First-principles data

orthorhombic CoPd (Pnma) by DFT-PBE → ΔEf 0.06 eV per atom
rhombohedral ZrVC₂ (R3̄m) by PET-OMAD-S (machine-learned potential) → ΔEf -0.67 eV per atom
trigonal Li₂BaSiSe₄ (P3₁21) by HSEsol → ΔEf -1.39 eV per atom
orthorhombic BaLu₂ZnO₅ (Immm) by DFT-HSE06 → ΔEf -2.91 eV per atom
RbMnTi2O6 (Immm) by DFT-r2SCAN → ΔEf -2.81 eV per atom
hexagonal NaBeP (P6₃/mmc) by DFT-PBE → ΔEf -0.48 eV per atom
tetragonal MgMnSe₂ (P4̄m2) by DFT-r2SCAN → ΔEf -1.20 eV per atom
HfVAl (R-3m), no spin by DFT-r2SCAN → ΔEf -0.29 eV per atom
CuScTe2 (C2/m) by HSE06+D3 → ΔEf -0.96 eV per atom
trigonal CaSn₂F₆ (P3) by r2SCAN+rVV10 → ΔEf -3.00 eV per atom
cubic Li₂Sb (F4̄3m) by DFT-r2SCAN → ΔEf -0.39 eV per atom
rhombohedral Ba₂CuAsF₂ (R3m) by DFT-r2SCAN → ΔEf -2.49 eV per atom
tetragonal YPd₂Be₂ (P4/mmm) by DFT-r2SCAN → ΔEf -0.59 eV per atom
orthorhombic SrLaBi (Imm2) by r2SCAN+rVV10 (remark: doubtful: it includes the strain energy of another functional's geometry) → ΔEf -0.81 eV per atom
cubic Rb₂NbBr₆Cl (Fd3̄m), no spin by DFT-r2SCAN → ΔEf -1.45 eV per atom
tetragonal CsZrRh₅As₂ (P4/mmm) by DFT-PBE → ΔEf -0.62 eV per atom
Rh3Tl4Pb2 (I4/mcm) by DFT-r2SCAN → ΔEf -0.05 eV per atom
hexagonal ordered Rb₀.₅Na₁.₅O (P6/mmm) by r2SCAN+D3(BJ) (remark: doubtful: it includes the strain energy of another functional's geometry) → ΔEf -1.12 eV per atom
monoclinic ordered Ga₁.₅Al₀.₅O₃ (Cm) by DFT-r2SCAN → ΔEf -2.39 eV per atom
cubic Mg₄NiAg₃Sb₄ (P4̄3m) by DFT-PBEsol → ΔEf -0.30 eV per atom
trigonal Pt₂Cu₃ (P3̄m1) by WC → ΔEf 0.15 eV per atom
orthorhombic Bi₂MoO₅Br₂ (Amm2) by optB86b-vdW → ΔEf -1.47 eV per atom
LiMnScSe3 (P6322) by r2SCAN+rVV10 → ΔEf -1.49 eV per atom
KBa4Mg2Al3Bi (P-6m2) by DFT-r2SCAN → ΔEf -0.34 eV per atom
orthorhombic Cs₅BiCrO₃ (Cmcm) by DFT-r2SCAN → ΔEf -1.35 eV per atom
orthorhombic Sn₂OF₂ (Amm2) by HSE06+D3 → ΔEf -1.79 eV per atom
Sr2InRuO6 (P21/c) by DFT-r2SCAN → ΔEf -2.22 eV per atom
orthorhombic Cs₂KAlP₂ (Ibam) by r2SCAN+rVV10 → ΔEf -0.67 eV per atom
cubic TlAgTe (P2₁3) by DFT-r2SCAN → ΔEf -0.22 eV per atom [measured: TlAgTe (Pnma): formation enthalpy -62.8 kJ/mol (298 K, EMF)]
hexagonal Ti₃W₂Ga₃H (P6₃/mcm) by DFT-PBE → ΔEf -0.29 eV per atom
triclinic Fr₂PoO₃ (P1̄) by DFT-r2SCAN → ΔEf -1.34 eV per atom
orthorhombic MgTi₄N₅ (Immm) by DFT-r2SCAN → ΔEf -1.80 eV per atom